Q: What does r2SCAN with HSE06 band edges give for a vacant calcium site in Aurivillius-phase Ta2Bi2CaO9 [Cmc21, no. 36]?
A: The full width at half maximum of the emission band at 300 K for electron capture at charge -1 is 0.70 eV.

Task: estimate the r2SCAN+rVV10 with HSE06 band edges result for cobalt replacing gold in AuSeO3Cl [P-1, no. 2] (Wyck. 2i, x/a = 0.0, y/b = 0.58, z/c = 0.19).
Answer: full width at half maximum of the emission band at 300 K for electron capture at charge +1 0.35 eV

Q: What does r2SCAN+rVV10 with HSE06 band edges give for Al on Ge's site in beta-GeS2 [P21/c] (site 4e at 0.17 0.69 0.78)?
A: The full width at half maximum of the emission band at 300 K for electron capture at charge 0 is 0.36 eV.

Task: estimate the r2SCAN with HSE06 band edges result for a phosphorus antisite on the zinc site in chalcopyrite ZnSiP2.
Answer: spectral width of the emission at T = 300 K (h⁺ capture, initial q = 0) 0.38 eV

Q: What does r2SCAN with HSE06 band edges give for carbon replacing nitrogen in Mg8B5N10I [Imma, no. 74] (on the 16j site with fractional coordinates 0.14, 0.12, 0.1)?
A: The spectral width of the emission at T = 300 K (h⁺ capture, initial q = -1) is 0.60 eV.

Task: estimate the r2SCAN with HSE06 band edges result for V on Al's site in Ca3Al2As4 [C2/c].
Answer: spectral width of the emission at T = 300 K (h⁺ capture, initial q = -1) 0.32 eV

Q: What does r2SCAN+rVV10 with HSE06 band edges give for germanium replacing arsenic in SnSr3As4 [Pnma, no. 62] (8d site (0.13, 0.53, 0.96))?
A: The full width at half maximum of the emission band at 300 K for electron capture at charge 0 is 0.25 eV.

Task: estimate the HSE06 result for Ce on Zr's site in monoclinic ZrO2 [P21/c] (remark: further charges may be stable).
Answer: spectral width of the emission at T = 300 K (h⁺ capture, initial q = -1) 0.68 eV

Task: estimate the r2SCAN with HSE06 band edges result for a vacant oxygen site in Be3SrO4 [P-62c, no. 190] (Wyckoff position 2d (2/3, 1/3, 0.25)) (remark: further charges may be stable).
Answer: spectral width of the emission at T = 300 K (h⁺ capture, initial q = +1) 0.85 eV

Task: estimate the r2SCAN with HSE06 band edges result for interstitial oxygen in wolframite TaInO4 [P2/c, no. 13].
Answer: full width at half maximum of the emission band at 300 K for electron capture at charge -1 0.85 eV

Task: estimate the r2SCAN with HSE06 band edges result for N on O's site in Ba2HfTiO6 [P4mm] (site 1b at 0.5 0.5 0.96) (remark: further charges may be stable).
Answer: full width at half maximum of the emission band at 300 K for electron capture at charge 0 0.69 eV

Task: estimate the r2SCAN with HSE06 band edges result for nickel replacing zinc in Zn4KP3 [R-3m, no. 166] (6c lattice site at (0, 0, 0.2) in reduced coordinates).
Answer: spectral width of the emission at T = 300 K (h⁺ capture, initial q = -2) 0.31 eV